Calculated properties

VGaO4 (C2/m) by r²SCAN → energy above the convex hull of competing phases 30 meV atom⁻¹